According to r2SCAN, cubic K2Sn2O3 [I213] has a mean LO phonon frequency ω_LO of 48 meV.
According to r2SCAN, tetragonal LiZnPS4 [I-4] has a mean LO phonon frequency ω_LO of 37 meV.
At the r2SCAN level, Cd3(BO3)2 [Pnnm] shows a mean LO phonon frequency ω_LO of 53 meV.
At the r2SCAN+rVV10 and r2SCAN level, orthorhombic LaAuTe2 [Pbcm] shows a mean LO phonon frequency ω_LO of 17 meV.